{"compound": "trigonal BaMg₂P₂ (10-11) with a hexagonal BaAg₅ (10-10) overlayer", "method": "r2SCAN+rVV10 with HSE06 band edges", "remark": "this method failed a lab check: a barrier's change between two metals on one substrate", "electron injection barrier [eV]": 0.69, "hole injection barrier [eV]": 1.06}
{"compound": "orthorhombic Ni₂IrB", "space_group": "#63", "method": "r2SCAN", "density of states at the Fermi level [per eV per atom]": 0.80}
{"compound": "orthorhombic NbNiB₂", "space_group": "#62", "system": "hole carriers", "method": "r2SCAN + spin-orbit coupling", "remark": "The undoped crystal's own electrons and holes change the coefficient by 10 μV/K or more up to 10²¹ per cm³ at 300 K, up to 10²¹ at 600 K and up to 10²¹ at 900 K, and the second set's often at heavier doping and lower temperature too. Those values, of which some even have their sign reversed, hang on the overlap, and on giving electrons and holes the same relaxation time. r2SCAN can close a real gap", "thermopower S with 1e+18 carriers/cm³ at 300 K [μV/K]": -2, "thermopower S with 1e+19 carriers/cm³ at 300 K [μV/K]": -2, "thermopower S with 1e+21 carriers/cm³ at 300 K [μV/K]": 1}
{"compound": "tetragonal LuAg₄", "space_group": "#87", "method": "r2SCAN", "ρ_el-ph (T = 300 K, lowest-resistivity direction) [μΩ·cm]": 8.26, "ratio of the largest to the smallest principal resistivity": 1.11, "ρ_ph(77 K) from Ziman's formula with r2SCAN [μΩ·cm]": 1.79, "phonon-limited temperature coefficient of resistivity α (r2SCAN, 300 K) [% per K]": 0.346, "Drude mean free time of electrons at 300 K from the r2SCAN functional [fs]": 21.9, "ħω_p (r²SCAN) [eV]": 5.02}
{"compound": "trigonal Tl₃Sc(AsO₄)₂", "space_group": "#164", "method": "r2SCAN", "ab-plane hole mass [m_e]": 1.5, "hole eff. mass (c direction) [m_e]": 20}
{"compound": "VCr4", "space_group": "I4/m", "method": "r2SCAN", "bulk modulus [GPa]": 117}
{"compound": "orthorhombic Ni₂CuAl₅", "space_group": "#44", "system": "using the Ni₂AgAl₅ cell parameters", "method": "r2SCAN", "avg. NN distance r_NN [angstrom]": 2.617, "mean distance d_avg of the 12 nearest atoms from the Cu site [angstrom]": 2.725}
{"compound": "monoclinic Ti₂V₂Ga", "space_group": "#12", "method": "r2SCAN", "V/N [Å³ per atom]": 15.4}